Crystal	Symmetry	Functional	Remark	Result
Al2FeReTa2	Cmcm	r2SCAN meta-GGA	the magnetic order is undecided	largest atomic moment 2.25 μB; magnetisation 0.25 T; size of the spin polarisation at Fermi level 1 %; lead of parallel spins over the best other order 0.0 meV per magnetic atom
Ag3Cl6Ru	R-3m	r2SCAN+rVV10	-	largest atomic moment 0.71 μB; magnetisation 0.00 T; lead of parallel spins over the best other order -1 meV per magnetic atom
AgCl6CrRb2	P-3m1	r2SCAN meta-GGA	-	largest atomic moment 2.72 μB; magnetisation 0.00 T; lead of parallel spins over the best other order -1 meV per magnetic atom
AsCd7GdSe8Te7Zn8	R3m	r2SCANh	-	largest atomic moment 7.03 μB; magnetisation 0.09 T
Ba2Ir	P-3m1	r2SCAN+rVV10	the magnetic order is undecided	largest atomic moment 0.01 μB; magnetisation 0.01 T; size of the spin polarisation at Fermi level 1 %
Hg24NbSe32Zn7	I-42m	r2SCAN+rVV10	the magnetic order is undecided	largest atomic moment 1.08 μB; magnetisation 0.01 T; size of the spin polarisation at Fermi level 8 %; lead of parallel spins over the best other order 0.0 meV per magnetic atom
NiVTe2	Pmna	r2SCAN meta-GGA	-	largest atomic moment 1.77 μB; magnetisation 0.00 T; size of the spin polarisation at Fermi level 0.00 %; lead of parallel spins over the best other order -47 meV per magnetic atom
IrO6Sr4	R-3c	r2SCAN meta-GGA	the magnetic order is undecided	largest atomic moment 0.47 μB; magnetisation 0.07 T; lead of parallel spins over the best other order 0.0 meV per magnetic atom
AlLaMnO4	P3	r2SCAN+U	-	largest atomic moment 4.18 μB; magnetisation 0.14 T; lead of parallel spins over the best other order -69.4 meV per magnetic atom
Cu2O5Ru	Cc	r2SCAN meta-GGA	-	largest atomic moment 0.89 μB; magnetisation 0.00 T